Simulation summary

We ran HSE06+D3 on CaB6 in Pm-3m and found that its cell volume (7 atoms) is 68.95 Å³.